{"compound": "Sc2CuIn3", "space_group": "P3m1", "method": "N12", "volume of the conventional unit cell (Z = 1) [Å³]": 124.0}
{"compound": "MnFe7N2", "space_group": "I4/mmm", "method": "MACE-MPA-0 (machine-learned potential)", "volume of the conventional unit cell (Z = 2) [Å³]": 213.8}